Computed values

Formula; Space group; System; Theory; Remark; Result
hcp Al; No. 194; dilute limit of Cr doping; DFT (r2SCAN); it replaces Al; "ΔH_sol (elemental solute reference) -0.32 eV; misfit volume ΔV -4.8 Å³ per solute atom; impurity moment μ_imp 3.1 μ_B"
Ta3S2; No. 39; dilute boron on the sulfur site; DFT (r2SCAN); with a chemical potential of -2.18 eV for the replaced atom; ΔH_sol (elemental solute reference) 1.89 eV
LaIrIn2; No. 63; dilute limit of Sr doping; DFT (r2SCAN); "it replaces La; with a chemical potential of -1.57 eV for the replaced atom"; ΔH_sol (elemental solute reference) -0.95 eV
Sc5Si3; No. 193; dilute limit of Ga doping; DFT (r2SCAN); "it replaces Si; with a chemical potential of -2.16 eV for the replaced atom"; ΔH_sol (elemental solute reference) -1.60 eV
alpha′-FeCo; -; dilute limit of Sr doping; DFT (r2SCAN); "it replaces Fe; with a chemical potential of -0.43 eV for the replaced atom"; ΔH_sol (elemental solute reference) 4.94 eV
Hf5Te4; No. 87; dilute limit of Mn doping; DFT (r2SCAN); "it replaces Hf; with a chemical potential of -0.25 eV for the replaced atom"; ΔH_sol (elemental solute reference) 0.56 eV
tetragonal W5Si3; -; dilute limit of Ge doping; DFT (r2SCAN); "it replaces Si; with a chemical potential of -0.47 eV for the replaced atom"; ΔH_sol (elemental solute reference) 0.52 eV
BaAu2; P6/mmm; dilute Cu solute; DFT (r2SCAN); "it replaces Au; with a chemical potential of -0.87 eV for the replaced atom"; ΔH_sol (elemental solute reference) 0.12 eV
B2 PdIn; -; dilute limit of Cu doping; DFT (r2SCAN); "it replaces In; with a chemical potential of -0.49 eV for the replaced atom"; ΔH_sol (elemental solute reference) 0.27 eV
MoCoB; No. 62; dilute limit of Al doping; DFT (r2SCAN); "it replaces Mo; with a chemical potential of -0.58 eV for the replaced atom"; ΔH_sol (elemental solute reference) 0.28 eV
alpha-Ta2C; -; dilute limit of Zn doping; DFT (r2SCAN); "it replaces Ta; with a chemical potential of -0.64 eV for the replaced atom"; ΔH_sol (elemental solute reference) 2.39 eV
Mo; -; dilute limit of Mn doping; DFT (r2SCAN); it replaces Mo; "ΔH_sol (elemental solute reference) 0.28 eV; solution enthalpy at the solid solubility limit 0.28 eV; misfit volume ΔV -1.9 Å³ per solute atom; impurity moment μ_imp 3.4 μ_B"
Ruddlesden-Popper Sr2IrO4; -; dilute limit of La doping; DFT (r2SCAN); "it replaces Sr; with a chemical potential of -4.46 eV for the replaced atom"; ΔH_sol (elemental solute reference) -6.41 eV
α-IrSn4; -; dilute limit of Al doping; DFT (r2SCAN); "it replaces Sn; with a chemical potential of 0.0 eV for the replaced atom"; ΔH_sol (elemental solute reference) -0.38 eV
MnGaGe; No. 129; dilute limit of As doping; DFT (r2SCAN); "it replaces Ge; with a chemical potential of 0.0 eV for the replaced atom"; ΔH_sol (elemental solute reference) -0.29 eV
ThRhGa; No. 189; dilute limit of Al doping; DFT (r2SCAN); "it replaces Ga; with a chemical potential of -0.87 eV for the replaced atom"; ΔH_sol (elemental solute reference) -0.86 eV
NiCu3; No. 221; dilute limit of Mg doping; DFT (r2SCAN); "it replaces Cu; with a chemical potential of 0.0 eV for the replaced atom"; ΔH_sol (elemental solute reference) -0.30 eV
SrPdBi; Pnma; dilute Ba solute; r²SCAN+rVV10; "it replaces Sr; with a chemical potential of -1.81 eV for the replaced atom"; ΔH_sol (elemental solute reference) -1.67 eV
YNiGa2; No. 63; dilute limit of Mn doping; DFT (r2SCAN); "it replaces Ga; with a chemical potential of -0.81 eV for the replaced atom"; ΔH_sol (elemental solute reference) 0.18 eV
antiperovskite Mn4N; Pm-3m; dilute Sc solute on Mn's site; DFT (r2SCAN); with a chemical potential of -0.04 eV for the replaced atom; ΔH_sol (elemental solute reference) -0.81 eV
rock-salt ZrN; Fm-3m; dilute Co solute; DFT (r2SCAN); "it replaces Zr; with a chemical potential of -2.72 eV for the replaced atom"; ΔH_sol (elemental solute reference) 0.88 eV
CaGa4; C2/m; dilute Mn solute; DFT (r2SCAN); "it replaces Ga; with a chemical potential of -0.17 eV for the replaced atom"; ΔH_sol (elemental solute reference) -0.16 eV
Pd3S; No. 63; dilute limit of Si doping; DFT (r2SCAN); "it replaces S; with a chemical potential of -1.05 eV for the replaced atom"; ΔH_sol (elemental solute reference) -1.24 eV
Ca2RhCu3; No. 166; dilute limit of Sc doping; DFT (r2SCAN); "it replaces Ca; with a chemical potential of -0.38 eV for the replaced atom"; ΔH_sol (elemental solute reference) -0.73 eV